When tetragonal Cs₂ZnCo₂Te₄ (space group P4₂/nnm) is calculated with r2SCAN+rVV10, the total spin moment is 0.00 μB/formula unit.